| Compound | Symmetry | Case | Functional | Remark | Result |
|---|---|---|---|---|---|
| titanium pyroarsenate | No. 15 | substitutional Al impurity at the Ti site | r2SCAN with HSE06 band edges | further charges may be stable | (0/−) CTL above the VBM 1.23 eV; (0/−) CTL below the CBM 3.35 eV |
| barium tungsten oxide-II | - | substitutional N impurity at the O site, site 4e at 0.22 0.73 0.55 | r2SCAN with HSE06 band edges | - | (3+/2+) CTL above the VBM 0.81 eV; (3+/2+) CTL below the CBM 4.33 eV; (2+/+) CTL above the VBM 1.76 eV; (2+/+) CTL below the CBM 3.38 eV; (+/0) CTL above the VBM 2.10 eV; (+/0) CTL below the CBM 3.03 eV |
| Ca₅Ge₃O₁₁ | No. 2 | O vacancy defect, site 2i at 0.29 0.99 0.1 | HSE06 | further charges may be stable | (2+/0) CTL above the VBM 3.02 eV; (2+/0) CTL below the CBM 2.17 eV |
| orthorhombic YF3 | Pnma | O on F's site, site 4c at 0.48 0.25 0.91 | DD-RSH-CAM | - | (+/0) CTL above the VBM 4.58 eV; (+/0) CTL below the CBM 8.98 eV; (0/−) CTL above the VBM 7.01 eV; (0/−) CTL below the CBM 6.55 eV |
| Zn₂SnSe₄ | No. 82 | native Sn interstitial | HSE06 | further charges may be stable | (4+/3+) CTL above the VBM 0.30 eV; (4+/3+) CTL below the CBM 1.47 eV; (2+/0) CTL above the VBM 1.33 eV; (2+/0) CTL below the CBM 0.44 eV |
| α-quartz silicon(IV) oxide | - | substitutional Zr impurity at the Si site next to a substitutional Al impurity at the Si site | r2SCAN | - | (0/−) CTL above the VBM 0.95 eV |
| SrCaZnP2 | Cmc21 | La on Sr's site | DD-RSH-CAM | - | (+/0) CTL above the VBM 1.19 eV; (+/0) CTL below the CBM 0.03 eV |
| BaGa₄O₇ | No. 31 | interstitial H | r2SCAN with HSE06 band edges | - | (+/−) CTL above the VBM 4.11 eV; (+/−) CTL below the CBM 0.47 eV |
| Cu₂HgSnSeS₃ | No. 8 | Cu vacancy defect | r2SCAN with HSE06 band edges | - | (0/−) CTL above the VBM 0.05 eV; (0/−) CTL below the CBM 0.57 eV |
| Hf₂TiS₆ | No. 12 | substitutional N impurity at the S site, site 4i at 0.03 0 0.29 | HSE06 | - | (0/−) CTL above the VBM 0.00 eV; (0/−) CTL below the CBM 1.31 eV |
| tungsten(IV) sulfide | No. 187 | substitutional Pr impurity at the W site, site 1a at 0 0 0 | HSE06 | further charges may be stable; 4f levels left out | (0/−) CTL above the VBM 0.32 eV; (0/−) CTL below the CBM 1.36 eV |
| Ag₂ZnSnTe₄ | No. 82 | interstitial H | r2SCAN+rVV10 with HSE06 band edges | - | (+/−) CTL above the VBM 0.60 eV; (+/−) CTL below the CBM 0.28 eV |
| Er₃CuSnS₇ | No. 173 | Cu vacancy defect | DD-RSH-CAM | 4f levels left out | (+/−) CTL above the VBM 0.81 eV; (+/−) CTL below the CBM 2.07 eV |
| chalcopyrite CGSe | No. 122 | substitutional F impurity at the Se site | r2SCAN with HSE06 band edges | - | (+/−) CTL above the VBM 1.06 eV; (+/−) CTL below the CBM 0.29 eV |
| cadmium monosulfide | No. 186 | substitutional Li impurity at the Cd site, site 2b at 1/3 2/3 0.25 | r2SCAN+rVV10 with HSE06 band edges | further charges may be stable | (+/−) CTL above the VBM 0.22 eV; (+/−) CTL below the CBM 1.96 eV |
| tetragonal yttrium orthoniobate | - | O vacancy defect | DD-RSH-CAM | further charges may be stable | (2+/+) CTL above the VBM 3.90 eV; (2+/+) CTL below the CBM 2.73 eV; (+/0) CTL above the VBM 4.82 eV; (+/0) CTL below the CBM 1.81 eV |
| wurtzite gallium monoarsenide | - | substitutional O impurity at the As site | HSE06 | - | (+/−) CTL above the VBM 1.03 eV; (+/−) CTL below the CBM 0.31 eV |
| RbDyS₂ | No. 166 | substitutional Cl impurity at the S site | HSE06 | 4f levels left out | (+/0) CTL above the VBM 3.13 eV; (+/0) CTL below the CBM 0.06 eV |
| Ba₃Sc(CO₃)F₇ | No. 63 | O vacancy defect, site 8g at 0.1 0.59 0.25 | r2SCAN with HSE06 band edges | further charges may be stable | (2+/+) CTL above the VBM 2.53 eV; (2+/+) CTL below the CBM 4.62 eV; (+/0) CTL above the VBM 3.02 eV; (+/0) CTL below the CBM 4.13 eV; (0/−) CTL above the VBM 6.19 eV; (0/−) CTL below the CBM 0.96 eV |
| PbFCl-type NdSF | - | substitutional N impurity at the S site | HSE06 | 4f levels left out | (2+/+) CTL above the VBM 0.93 eV; (2+/+) CTL below the CBM 1.23 eV; (+/−) CTL above the VBM 1.18 eV; (+/−) CTL below the CBM 0.98 eV |
| TeSe | No. 1 | substitutional I impurity at the Se site, site 1a at 0.5 0.23 0.68 | r2SCAN+rVV10 with HSE06 band edges | - | (+/−) CTL above the VBM 0.84 eV; (+/−) CTL below the CBM 0.17 eV |
| Bi₆HfO₈(PO₄)₂ | No. 5 | interstitial H | r2SCAN with HSE06 band edges | - | (+/−) CTL above the VBM 3.46 eV; (+/−) CTL below the CBM 0.65 eV |
| α-aluminum(III) oxide | No. 167 | substitutional F impurity at the O site next to a substitutional Cl impurity at the O site | r2SCAN | a lower state of Cl_O–F_O(+3) may be missing | (3+/2+) CTL above the VBM -0.22 eV |
| NaPr(SeO₄)₂ | No. 2 | substitutional Zr impurity at the Pr site | DD-RSH-CAM | 4f levels left out | (+/−) CTL above the VBM 5.17 eV; (+/−) CTL below the CBM 3.28 eV |